| formula | space group | case | method | remark | result |
|---|---|---|---|---|---|
| chalcopyrite GaAlAs2 | I-42d | V on Ga's site | r2SCAN with HSE06 band edges | - | number of unpaired electrons in the 0 charge state 2; number of unpaired electrons in the -1 charge state 3 |
| BaWTeO5F2 | No. 14 | missing fluorine atom, 4e (0.42, 0.03, 0.6) | r2SCAN with HSE06 band edges | further charges may be stable | number of unpaired electrons in the +1 charge state 0.00; number of unpaired electrons in the 0 charge state 1 |
| karrooite (MgTi2O5) | Cmcm | Ti vacancy | r2SCAN with HSE06 band edges | further charges may be stable | number of unpaired electrons in the -4 charge state 0.00 |
| V2WO8 | Cm | V on W's site | r2SCAN with HSE06 band edges | - | number of unpaired electrons in the +2 charge state 1; number of unpaired electrons in the +1 charge state 0.00; number of unpaired electrons in the -1 charge state 0.00 |
| tetragonal barium peroxide | No. 139 | fluorine-for-oxygen substitution | r2SCAN with HSE06 band edges | further charges may be stable | number of unpaired electrons in the 0 charge state 1; number of unpaired electrons in the -1 charge state 0.00 |
| Ba4Ga2O7 | No. 14 | missing barium atom, 4e (0.25, 0.55, 0.79) | r2SCAN with HSE06 band edges | - | number of unpaired electrons in the +2 charge state 0.00; number of unpaired electrons in the +1 charge state 1; number of unpaired electrons in the 0 charge state 0.00; number of unpaired electrons in the -1 charge state 1; number of unpaired electrons in the -2 charge state 0.00 |
| xenotime YPO4 | I41/amd | C on O's site | r2SCAN with HSE06 band edges | further charges may be stable | number of unpaired electrons in the +4 charge state 0.00; number of unpaired electrons in the +2 charge state 0.00; number of unpaired electrons in the 0 charge state 2; number of unpaired electrons in the -1 charge state 1; number of unpaired electrons in the -2 charge state 0.00 |
| orthorhombic zinc germanium nitride | No. 33 | missing nitrogen atom, 4a position with (x, y, z) = (0.1, 0.14, 0.39) | r2SCAN with HSE06 band edges | further charges may be stable | number of unpaired electrons in the +3 charge state 0.00; number of unpaired electrons in the +1 charge state 0.00; number of unpaired electrons in the 0 charge state 1; number of unpaired electrons in the -1 charge state 0.00 |
| low clinoenstatite magnesium metasilicate | - | aluminum-for-silicon substitution, 4e (0.05, 0.16, 0.82) | r2SCAN with HSE06 band edges | - | number of unpaired electrons in the 0 charge state 1; number of unpaired electrons in the -1 charge state 0.00 |
| ordered In0.5Al0.5As | No. 160 | antisite arsenic on the aluminum sublattice | r2SCAN+rVV10 with HSE06 band edges | - | number of unpaired electrons in the +2 charge state 0.00; number of unpaired electrons in the +1 charge state 1; number of unpaired electrons in the 0 charge state 0.00 |
| AgMg2InS4 | I-42m | Co on Mg's site | r2SCAN with HSE06 band edges | - | number of unpaired electrons in the +1 charge state 4; number of unpaired electrons in the 0 charge state 3 |
| C15H10Cl2O | No. 2 | missing carbon atom, atomic position 2i: 0.42, 0.48, 0.32 | r2SCAN+rVV10 with HSE06 band edges | - | number of unpaired electrons in the +1 charge state 1; number of unpaired electrons in the 0 charge state 0.00 |
| Mg4Sb2O9 | No. 165 | interstitial oxygen | r2SCAN with HSE06 band edges | - | number of unpaired electrons in the +2 charge state 2; number of unpaired electrons in the +1 charge state 1; number of unpaired electrons in the 0 charge state 0.00; number of unpaired electrons in the -2 charge state 0.00 |
| α-silicon nitride | No. 159 | beryllium-for-silicon substitution, crystallographic site 6c, frac. coords. [0.09, 0.83, 0.29] | r2SCAN with HSE06 band edges | further charges may be stable | number of unpaired electrons in the 0 charge state 2; number of unpaired electrons in the -1 charge state 1; number of unpaired electrons in the -2 charge state 0.00 |
| tetragonal perovskite strontium hafnate | - | antisite hafnium on the strontium sublattice | r2SCAN with HSE06 band edges | The perfect crystal gains by a distortion that a defect or a carrier set off in another calculation, so it is probably unstable at 0 K, and these numbers are for the undistorted form | number of unpaired electrons in the +2 charge state 0.00; number of unpaired electrons in the +1 charge state 1; number of unpaired electrons in the 0 charge state 2; number of unpaired electrons in the -1 charge state 1; number of unpaired electrons in the -2 charge state 0.00 |
| CuZnGaSe3 | No. 8 | antisite copper on the zinc sublattice | r2SCAN with HSE06 band edges | - | number of unpaired electrons in the 0 charge state 1; number of unpaired electrons in the -1 charge state 0.00 |
| BaTi2O5 | Pnma | O vacancy, site 4c at 0.27 0.25 0.72 | r2SCAN with HSE06 band edges | further charges may be stable | number of unpaired electrons in the +2 charge state 0.00; number of unpaired electrons in the +1 charge state 1; number of unpaired electrons in the 0 charge state 0.00 |
| Ba4La3F17 | No. 1 | oxygen-for-fluorine substitution, 1a position with (x, y, z) = (0.06, 0.29, 0.96) | r2SCAN with HSE06 band edges | - | number of unpaired electrons in the +1 charge state 0.00; number of unpaired electrons in the 0 charge state 1; number of unpaired electrons in the -1 charge state 0.00 |
| Na5Hf2F13 | No. 12 | oxygen-for-fluorine substitution, Wyckoff position 2d (0, 0.5, 0.5) | r2SCAN with HSE06 band edges | - | number of unpaired electrons in the +1 charge state 2; number of unpaired electrons in the 0 charge state 1; number of unpaired electrons in the -1 charge state 0.00 |
| Sr4SbAsO | No. 107 | lithium-for-strontium substitution, 4b site (0, 0.5, 0.16) | r2SCAN+rVV10 with HSE06 band edges | further charges may be stable | number of unpaired electrons in the 0 charge state 1; number of unpaired electrons in the -1 charge state 0.00 |
| Ba13Sn8Si6As22 | I-42m | Sn vacancy | r2SCAN+rVV10 with HSE06 band edges | - | number of unpaired electrons in the +2 charge state 0.00; number of unpaired electrons in the +1 charge state 1; number of unpaired electrons in the 0 charge state 0.00; number of unpaired electrons in the -2 charge state 0.00 |
| ordered W0.5Mo0.5S2 | No. 187 | interstitial molybdenum | r2SCAN+rVV10 with HSE06 band edges | further charges may be stable | number of unpaired electrons in the +3 charge state 3; number of unpaired electrons in the +1 charge state 1; number of unpaired electrons in the -1 charge state 3 |
| BaZn2Si2O7 | Cmcm | La on Ba's site | r2SCAN with HSE06 band edges | further charges may be stable | number of unpaired electrons in the +1 charge state 0.00; number of unpaired electrons in the 0 charge state 1 |
| L-antimony(III) oxyfluoride | No. 62 | sulfur-for-fluorine substitution | r2SCAN+rVV10 with HSE06 band edges | further charges may be stable | number of unpaired electrons in the +3 charge state 0.00; number of unpaired electrons in the +1 charge state 0.00; number of unpaired electrons in the 0 charge state 1; number of unpaired electrons in the -1 charge state 0.00 |